DFT results

When Ac2CoFeO6 (C2/m) is calculated with r2SCAN+U, the largest atomic magnetic moment is 3.91 μ_B, the spontaneous magnetization is 0.48 T and the energy gain of the FM state over the most stable alternative spin configuration is 17 meV per magnetic atom.
We ran r2SCAN+rVV10 on CsFeZrTe3 (Cmcm) and found that its largest atomic magnetic moment is 3.08 μ_B, its spontaneous magnetization is 0.00 T, its absolute value of the spin polarization at E$_{F}$ is 0.0 % and its energy gain of the FM state over the most stable alternative spin configuration is -28.6 meV per magnetic atom.
When AlV$_{3}$Zr$_{2}$ (#194) is calculated with r2SCAN, the largest atomic magnetic moment is 1.42 μ_B, the spontaneous magnetization is 0.11 T, the absolute value of the spin polarization at E$_{F}$ is 12 % and the energy gain of the FM state over the most stable alternative spin configuration is -3.3 meV per magnetic atom.
We ran r2SCAN on Ir$_{2}$NiCoFe$_{4}$ (#166) and found that its largest atomic magnetic moment is 3.26 μ_B, its spontaneous magnetization is 1.99 T, its absolute value of the spin polarization at E$_{F}$ is 75 % and its energy gain of the FM state over the most stable alternative spin configuration is 39 meV per magnetic atom.